In₅Ni₃Sc₂ (No. 36); DFT-r2SCAN; nearest-neighbour Ni–In distance 2.54 Å; nearest-neighbour Sc–Ni distance 2.75 Å
C14H32N2O8P2 (P-1); r2SCAN+rVV10; main component Vzz of the EFG tensor at P -10.8 ×10²¹ V/m²; (Vxx − Vyy)/Vzz at the P site 0.30; main component Vzz of the EFG tensor at N -6.23 ×10²¹ V/m²; (Vxx − Vyy)/Vzz at the N site 0.29; N quadrupolar coupling constant CQ (absolute value) 3.08 MHz; frequency of the uppermost N NQR line 2.53 MHz
Ta3Ni2 (I4/mmm); EAM (force field); Hill shear modulus 32.07 GPa; Young's modulus (Voigt–Reuss–Hill average) 89.30 GPa; elastic tensor component C11 140.2 GPa; elastic tensor component C12 132.5 GPa; elastic tensor component C13 127.5 GPa; elastic tensor component C33 208.1 GPa
As₆Cu₄N₁₂O (No. 217), under an applied pressure of 6 GPa; PBEsol+DMFT; highest long-lived on-site d-electron moment in the paramagnetic (PM) phase 0.907 μB; maximum short-time (τ = 0) d-shell moment 0.967 μB